Calculations on non-crystalline indium gallium tin oxide (In0.52Ga0.36Sn0.12O1.56) with r2SCAN with HSE06's shift (remark: a learned potential made the glass) yield a refractive index (633 nm) of 2.039.
Calculations on non-crystalline Si5NH4 (ρ = 1.798 g/cm³) with r2SCAN with HSE06's shift (remark: a learned potential made the glass; this method failed a lab check: refractive index) yield a refractive index (633 nm) of 2.838.
Calculations on non-crystalline Si–B–N–O (53 at.% Si, 28 at.% B, 12 at.% N and 7 at.% O, ρ = 2.151 g/cm³) with r2SCAN with HSE06's shift (remark: a learned potential made the glass; this method failed a lab check: refractive index) yield a refractive index (633 nm) of 3.339.
Calculations on non-crystalline Sn0.38Ga0.33Zn0.29Ox with r2SCAN with HSE06's shift (remark: a learned potential made the glass) yield a refractive index (633 nm) of 2.009.